Fm-3m CoSi2(111) on R-3c Ga2O3(0001) was studied in r2SCAN+rVV10, where its minimum distance across the interface d_min equals 1.76 Å and its interface dipole potential equals 1.31 eV.
Within HSE06 + spin-orbit coupling, p-type carriers in Ca₂WO₅ (P2₁/c) is found to have a Seebeck coefficient (1e+18 cm⁻³ doping, 600 K) of 749 μV/K, a Seebeck coefficient (1e+19 cm⁻³ doping, 600 K) of 551 μV/K, a Seebeck coefficient (1e+20 cm⁻³ doping, 600 K) of 354 μV/K and a Seebeck coefficient (1e+21 cm⁻³ doping, 600 K) of 168 μV/K.
Within r2SCAN+rVV10, amorphous Al₀.₄₇Hf₀.₃₆W₀.₁₇O₁.₉₃₅ (remark: a learned potential made the glass) is found to have a density ρ of 6.36 g/cm3.
Within DFT-r2SCAN, MgAuAl4Ge2 (R-3m) is found to have a Fermi-level DOS including spin-orbit effects of 0.14 per eV per atom.
La2Au6Ga3 (R-3c) was studied in DFT-r2SCAN, where its unscreened intraband plasma energy equals 2.59 eV, its minimum principal-axis bare plasma energy ħω_p,min equals 2.42 eV, its first (lowest) plasmon energy equals 11.99 eV, its Q_LSP (−ε′/ε″) at 633 nm equals 0.18, its α_s (opaque sample) equals 39 % and its VLT (10 nm film) equals 25 %.
Within DFT-HSE06, K₄NiP₂S₈ (P1̄) is found to have a calculated bandgap energy of 3.1 eV.
P vacancy in K2LiAlP2 (Ibam) was studied in r2SCAN with HSE06 band edges, where its zero-phonon line energy E_ZPL for capture of a hole by the defect with charge 0 equals 1.85 eV, its lattice relaxation energy for hole capture by the 0 charge state equals 0.29 eV, its mean phonon energy of the q → q + 1 hole-capture transition with q = 0 equals 30 meV, its S (Huang–Rhys, lower bound) for h⁺ capture at q = 0 equals 9.6, its classical activation energy for non-radiative capture of a hole by the defect with charge 0 equals 2.13 eV and its peak emission energy E_em for hole capture at charge 0 (if radiative) equals 1.56 eV.
Within RPBE, the (010) surface of MoRu6In5 (Cmmm) is found to have a DFT (RPBE) adsorption energy for H* of -0.28 eV, a DFT (RPBE) adsorption energy for S* of -1.227 eV and a RPBE adsorption energy difference E_ads(H) − E_ads(S) of 0.95 eV.
Ta2Nb2MoP5 (P-6m2) was studied in DFT-HSE06 (remark: doubtful: it includes the strain energy of another functional's geometry), where its formation enthalpy equals -1.0 eV atom⁻¹.
Within DFT-r2SCAN, SrNiIrGe₂ (I4̄m2) is found to have a net spin moment of 0.0 μB/atom.
Within r2SCAN + spin-orbit coupling, TlSbF₄ (P2₁/c) is found to have a valence-band spin-splitting energy of 0.00 meV, a spin-splitting parameter α of the valence band of 0.00 eV Å, a conduction band spin-splitting energy of 0.00 meV and a coefficient α of the linear-in-k spin splitting in the conduction band of 0.00 eV Å.
Within DFT-r2SCAN, Ag₄Au₈Ga (Pmm2) is found to have a g(E_F) of 0.25 per eV per atom.
The 119Sn Mössbauer spectrum of Ca2SnGeN4 (Pmn21) was studied in DFT-r2SCAN, where its Sn isomer shift relative to CaSnO₃ or SnO₂ equals 0.95 mm/s, its tin quadrupole splitting Δ equals 0.56 mm/s, its V_zz(Sn) equals -6.61 ×10²¹ V/m² and its η of the EFG at Sn equals 0.41.
V₂Ru₅Ge (Pbam) was studied in DFT-r2SCAN, where its unscreened intraband plasma energy equals 2.81 eV, its minimum principal-axis bare plasma energy ħω_p,min equals 2.30 eV, its α_s (opaque sample) equals 35 %, its VLT (10 nm film) equals 7 %, its energy width ΔE of the hyperbolic window equals 0.00 eV and its average interband contribution to Im(ε) in the 800–2500 nm range equals 47.
Within HSE06 + spin-orbit coupling, the CdS/MgS heterojunction (substrate: GaAs(001)) is found to have a conduction band offset of the second layer with respect to the first layer of 1.489 eV, a valence band offset of the first layer with respect to the second layer of 1.003 eV, a calculated band gap E_g of the first layer of 2.043 eV and a calculated band gap E_g of the second layer of 4.534 eV.
CaI₂/WTe₂ bilayer was studied in HSE06 with r2SCAN's spin-orbit shift, where its calculated band gap E_g of the bottom layer equals 1.14 eV and its calculated band gap E_g of the top layer equals 4.65 eV.